Within r2SCAN+rVV10, triclinic C$_{18}$H$_{20}$Br$_2$N$_4$O$_6$ in #2 is found to have a VB1–VB2 splitting of 0.00 eV.

orthorhombic Ta$_2$Pd$_3$Se$_8$ in #55 was studied in r2SCAN, where its VB1–VB2 splitting equals 0.00 eV.

Within r2SCAN, hexagonal Y$_2$O$_2$(CN$_2$) (yttrium dioxymonocyanamide) in #194 is found to have a VB1–VB2 splitting of 0.00 eV.

cubic Tl$_4$CdU$_3$O$_{12}$ in #229 was studied in r2SCAN, where its VB1–VB2 splitting equals 0.00 eV.

monoclinic SrPt$_2$S$_4$ in #11 was studied in r2SCAN, where its VB1–VB2 splitting equals 0.00 eV.

orthorhombic LaScO$_2$Se in #63 was studied in r2SCAN, where its VB1–VB2 splitting equals 0.00 eV.

tetragonal SmZnAsO in #129 was studied in r2SCAN, where its VB1–VB2 splitting equals 0.00 eV.

Within r2SCAN+rVV10, Na3CuBr4 in I-42m is found to have a VB1–VB2 splitting of 0.00 eV.

tetragonal Cs$_2$SrMgF$_6$ in #123 was studied in r2SCAN, where its VB1–VB2 splitting equals 0.00 eV.

rhombohedral LaZnPO in #166 was studied in r2SCAN, where its VB1–VB2 splitting equals 0.00 eV.

orthorhombic SrCa$_2$Se$_3$ in #71 was studied in r2SCAN+rVV10, where its VB1–VB2 splitting equals 0.00 eV.

La3AuS6 in P-1 was studied in r2SCAN+rVV10, where its VB1–VB2 splitting equals 0.02 eV.